Simulation summary

Compound & Space group & Method & Electronic heat capacity coefficient [mJ/(mol K²)] \\
\hline
MoAl2 & Cmcm & PBEsol+DMFT & 2.568 \\